Calculated properties

Compound  Space group  Case  Functional  Remark  Result
Ag2GeP2  No. 122  hole-type charge carriers  r2SCAN with spin–orbit coupling  The undoped crystal's own electrons and holes change the coefficient by 10 μV/K or more up to 10¹⁹ per cm³ at 300 K, up to 10¹⁹ at 600 K and up to 10²⁰ at 900 K, and the second set's often at heavier doping and lower temperature too. Those values, of which some even have their sign reversed, hang on the overlap, and on giving electrons and holes the same relaxation time. r2SCAN can close a real gap. HSE06 gives these bands a gap of 0.19 eV  S at carrier concentration 1e+18 cm⁻³ and T = 300 K 6 μV/K; S at carrier concentration 1e+19 cm⁻³ and T = 300 K 60 μV/K; S at carrier concentration 1e+20 cm⁻³ and T = 300 K 35 μV/K
Ag2Y5Si2  No. 64  -  r2SCAN meta-GGA  -  imaginary dielectric function ε_2 (interband only) at 0.5 eV 63; imaginary dielectric function ε_2 (interband only) at 0.75 eV 41; imaginary dielectric function ε_2 (interband only) at 1 eV 27; imaginary dielectric function ε_2 (interband only) at 1.25 eV 18; imaginary dielectric function ε_2 (interband only) at 1.5 eV 14; imaginary dielectric function ε_2 (interband only) at 2 eV 14
Cu2InBS4  I-4  at 600 K  r2SCAN meta-GGA  -  phonon frequency below which 50% of the heat is carried for a grain size of 100 nm 50 cm-1; phonon frequency below which 90% of the heat is carried for a grain size of 100 nm 75 cm-1
Sc10SbAs7Se2  No. 6  -  HSE06 hybrid DFT  -  calculated band gap E_g 0.00 eV
AuPt9Zr2  No. 123  -  r2SCAN meta-GGA  -  shortest Zr–Pt bond length 2.77 angstrom; smallest platinum–platinum separation d_min 2.82 angstrom; shortest Pt–Au bond length 2.83 angstrom
Y4Si3H4Br4F10  No. 2  -  r2SCAN meta-GGA  -  net magnetization 0.00 μB/atom
ScLiSeS  No. 160  -  HSE06 hybrid DFT  -  calculated band gap E_g 2.11 eV
CuVF6  P-1  at 300 K  r2SCAN meta-GGA  -  phonon frequency below which 50% of the heat is carried 66 cm-1; phonon frequency below which 90% of the heat is carried 325 cm-1
BeKF3  No. 19  -  r2SCAN meta-GGA  -  F a-axis RMS displacement at 298 K 0.137 angstrom; rms displacement of F along the b axis at 298 K 0.165 angstrom; F c-axis RMS displacement at 298 K 0.182 angstrom
AlPd2Ba  No. 59  -  r2SCAN meta-GGA  -  rigidity modulus 19.7 GPa; E 52.9 GPa; Poisson's ratio 0.34; mass per unit volume 6.55 g cm⁻³; bulk modulus −V(∂P/∂V) 54.5 GPa; universal anisotropy 1.0
PtK2S2  No. 71  -  r2SCAN meta-GGA  -  static ε_r 8.4
Cr3KS5  No. 12  -  HSE06 hybrid DFT  -  calculated direct band gap 2.35 eV